Calculated properties

With r2SCAN, we obtain for tetragonal Ag1 Ca1 Si2 Zn1 in No. 119 an elastic shear modulus of 50.5 GPa, a modulus of elasticity in tension of 126 GPa, a Poisson's ratio ν of 0.24, a crystal density of 4.86 g cm⁻³, a B of 81.4 GPa and a universal anisotropy of 0.26.
Calculations on monoclinic As3 Cd2 P1 Si2 in No. 5 with r2SCAN yield an ε_inf of 10.89, a frequency of the softest optical mode at the Brillouin-zone center of 55 cm^-1, a max. Gamma-point phonon frequency (incl. LO/TO splitting) of 467 cm^-1 and a polar coupling factor 1/ε(∞) − 1/ε(0) of 0.0172.
With HSE06, we obtain for the rhombohedral Ag6 Ba1 F12(0001) surface in No. 166 (outermost layer Ag6 Ba1 F12, subsurface Ag6 Ba1 F12, from the bulk band edges) an E_vac − E_VBM of 6.17 eV.
Calculations on orthorhombic In4 Mg3 Pt4 in No. 71 with r2SCAN yield an electronic density of states N(EF) with SO coupling of 0.38 per eV per atom.
With r2SCAN, we obtain for hexagonal Au1 In3 Pd2 Y3 in No. 189 a plasma frequency ωp of 3.62 eV, an RMS Fermi velocity of 4.57 ×10⁵ m/s, an electrical resistivity times electron MFP of 19.4 ×10⁻¹⁶ Ω m², a lowest plasma frequency ωp of 2.79 eV, a highest plasma frequency ωp in any direction of 4.89 eV and a ρλ along the most favorable axis of 11.6 ×10⁻¹⁶ Ω m².
With r2SCAN with HSE06 band edges, we obtain for a substitutional F impurity at the O site (FO) in rhombohedral In6 O12 W1 in No. 148 (Wyck. 18f, x/a = 0.02, y/b = 0.18, z/c = 0.88) (remark: further charges may be stable) a number of unpaired electrons (q = +1) of 0.00 and a number of unpaired electrons (q = 0) of 1.
Calculations on a H interstitial (Hᵢ) in rutile HfO₂ (defect formation energy minimized over growth conditions) with r2SCAN with HSE06 band edges yield an E_form (EF at midgap) of 1.00 eV.
With r2SCAN+rVV10, we obtain for triclinic C₁₄H₁₂O₄ in No. 2 an elastic shear modulus of 7.0 GPa, a modulus of elasticity in tension of 18.8 GPa, a Poisson's ratio ν of 0.34, a crystal density of 1.50 g cm⁻³, a B of 15.0 GPa and a universal anisotropy of 8.7.